First-principles data

P6_3/mmc RhTe (10-10)/R-3m Ti5Al2C3 (0001) junction | r2SCAN+rVV10 | work of separation per unit area: 3.38 J/m² | shortest interfacial contact distance: 2.42 Å | V_CPD: -0.03 eV
Cu2ZnSnS4 [I-42m], electrons | HSE06+SOC | S (600 K, doping 1e+18 cm⁻³): -369 uV/K | S (600 K, doping 1e+19 cm⁻³): -185 uV/K | S (600 K, doping 1e+20 cm⁻³): -78 uV/K
Ba3Dy4O9 [R32] | DFT (r2SCAN) | elastic stiffness constant C11: 194 GPa | elastic stiffness constant C12: 88.7 GPa | elastic stiffness constant C13: 60.1 GPa | elastic stiffness constant C33: 215 GPa | elastic stiffness constant C44: 40.7 GPa | elastic stiffness constant C14: -4.5 GPa
Cr2MoO6 [P42/mnm], at 300 K | r2SCAN+U | phonon thermal conductivity: 23 W/mK | isotopically pure κph: 23 W/mK | κph with boundary scattering for 100 nm grains: 13 W/mK | thermal diffusivity due to phonons: 7.8 mm²/s | CV: 2.90 MJ/(m³ K) | heat-capacity-weighted anharmonic phonon linewidth as a percentage of frequency: 1.1
In2Se3-tet/WTe2 bilayer | r2SCAN+rVV10 | Eb: 14.49 meV/Å² | interlayer distance: 3.697 Å | interface dipole Δ: 0.074 eV
Co7Se8 [P3_121] | DFT (r2SCAN) | log-log slope of magnetic moment versus volume: 1.97 | bulk modulus (K): 87.9 GPa
ferroelectric LiNbO3 | DFT (r2SCAN) | largest principal value of the r2SCAN BTE lattice thermal conductivity tensor at room temperature: 5.52 W/mK
Mg3Ga2Cr12Se24 [I-4m2] | DFT (r2SCAN) | E_VBM − E_VBM(opposite spin): 0.25 eV | E_CBM(opposite spin) − E_CBM: 0.13 eV
Ni5Al3 [Cmmm], (110) surface plane, outermost layer Ni, subsurface Al | DFT (r2SCAN) | workfunction: 4.44 eV
FeBr2 [P-3m1] | BEEF-vdW | E_f: -0.48 eV atom⁻¹ [expt.: formation enthalpy -249.8 kJ/mol (298 K)]
Zr4Ti3NbGe4 [I-42m] | MACE-MPA-0 (machine-learned potential) | E_f: -0.76 eV atom⁻¹
CsK(BF4)2 [R-3m] | r2SCAN+SOC | spin splitting of the valence band: 0.00 meV | valence-band linear Rashba/Dresselhaus spin-splitting coefficient: 0.00 eV Å | conduction-band spin splitting Δc: 0.00 meV | spin-splitting parameter α of the conduction band: 0.00 eV Å
Te2As2Se [R-3m] | r2SCAN+D3(BJ) | wavenumber of the lowest-lying optical phonon at the Brillouin zone centre (negative if imaginary): 51.82 cm-1
Ba2S3 [I4_1md] | derived from diffusion Monte Carlo on cohesion (with LDA's fixed nodes) and from the RPA on formation and cohesion (on r2SCAN's orbitals) | RPA underbinding in the cohesive energy: 0.06 eV atom⁻¹
Mg6AuIn [P4/mmm] | DFT (r2SCAN) | real part of the relative permittivity at 633 nm: -25 | absorptive part ε2 of the complex permittivity for 633 nm light: 19
SrScZn2 [P4/mmm] | DFT (r2SCAN) | Sr 4d contribution to N(EF) in states per eV per Sr atom: 0.72 | Sc 3d contribution to N(EF) in states per eV per Sc atom: 1.07 | Zn 3d contribution to N(EF) in states per eV per Zn atom: 0.010
GdGaCl [R-3m], temperature: 300 | r2SCAN+rVV10 (remark: without scattering by electrons or spins; metallic, and in good metals electrons carry most of the heat; the lattice part leaves out scattering by electrons, so may be too high) | largest principal value of the r2SCAN BTE lattice thermal conductivity tensor at room temperature: 8.58 W/mK | average lattice thermal conductivity κL at room temperature without isotope scattering (Boltzmann transport equation, r2SCAN): 6.16 W/mK | aa component of the lattice thermal conductivity tensor at room temperature (BTE with r2SCAN force constants): 8.58 W/mK | r2SCAN lattice thermal conductivity κL in the b direction at room temperature from the phonon Boltzmann equation: 8.58 W/mK | κph ∥ c (300 K, BTE, r2SCAN): 0.96 W/mK
WNi5Ir4 [P-1] | DFT (r2SCAN) | average partial charge on tungsten by Bader partitioning: 1.16 e | average partial charge on nickel by Bader partitioning: 0.17 e | average partial charge on iridium by Bader partitioning: -0.50 e
MgPd2Sn2 [Pmmn] | DFT (r2SCAN) | main component Vzz of the EFG tensor at Mg: -0.94 ×10²¹ V/m² | asymmetry parameter of the electric field gradient at Mg: 0.81 | Mg quadrupolar coupling magnitude: 4.51 MHz | highest pure quadrupole resonance frequency of magnesium: 1.23 MHz
SrMg2VF8 [Cmmm] | r2SCAN+U | average partial charge on strontium by Bader partitioning: 1.70 e | average partial charge on magnesium by Bader partitioning: 1.80 e | average partial charge on vanadium by Bader partitioning: 1.63 e | average partial charge on fluorine by Bader partitioning: -0.87 e
Mn(CO3)2 [P21/c] | r2SCAN+U | E_f: -1.54 eV atom⁻¹
YTa3O9 [P21/m] | DFT (r2SCAN) | 4d-projected electron count per Y site in the occupied bands: 1.1 | occupied Y 4d band center relative to the valence band maximum: -2.80 eV | 5d-projected electron count per Ta site in the occupied bands: 2.3 | occupied Ta 5d band center relative to the valence band maximum: -3.55 eV | 2p-projected electron count per O site in the occupied bands: 4.9 | occupied O 2p band center relative to the valence band maximum: -2.18 eV
CsMn3O6 [C2] | r2SCAN+U | mh* along b: 13 m0 | effective hole mass parallel to a: 21 m0
Mn2Al3 [P4132] | DFT (r2SCAN) | relative volume increase due to zero-point motion: 0.93 % of volume | volume V at room temperature: 14.23 A^3/atom | ρ(300 K): 4.45 g cm⁻³ | B_static: 84 GPa | bulk modulus (0 K): 81 GPa | bulk modulus (300 K): 78 GPa